DFT results

## CsBiS2 [R-3m]
r²SCAN+rVV10 results
total spin moment per formula unit: 0.00 μB

## ZnFe4GaO8 [R3m]
r²SCAN+U results
total spin moment per formula unit: 0.00 μB